r²SCAN gives Mn6AlP4 (space group P-6m2) (remark: metallic, and in good metals electrons carry most of the heat) a bulk over shear modulus of 1.59, a longitudinal sound speed of 6.02 km/s, a transverse sound speed of 3.52 km/s, a mean sound speed of 3.91 km/s, a Debye temperature of 500 K and a minimum lattice thermal conductivity of 1.3 W/(m K).

r²SCAN + SOC gives p-type transport in antifluorite Rb2Te (space group Fm-3m) (remark: The holes are so heavy that they may hop rather than move in bands, which the calculation assumes) a highest power factor over relaxation time (300 K) of 8.6 ×10¹⁰ W/(m K² s), a highest power factor over relaxation time (600 K) of 6.8 ×10¹⁰ W/(m K² s) and a highest power factor over relaxation time (900 K) of 5.5 ×10¹⁰ W/(m K² s).

GGA-PBEsol predicts that RhCu5 (space group Amm2) has a density of states within about 0.2 eV of the Fermi level of 0.614 states/eV per atom and an energy relative to the C2/m structure of 18.25 meV/atom.

r²SCAN with HSE06 band edges predicts that Fe substituting for Sn in TiSnO4 (space group Cm) (site at 0.68 0 0.65, multiplicity 2, Wyckoff letter a) (remark: further charges may be stable) has a transition level above valence band (+1/0) of 1.20 eV, a transition level below conduction band (+1/0) of 2.47 eV, a transition level above valence band (0/-1) of 1.32 eV, a transition level below conduction band (0/-1) of 2.35 eV, a transition level above valence band (-1/-2) of 3.01 eV and a transition level below conduction band (-1/-2) of 0.66 eV.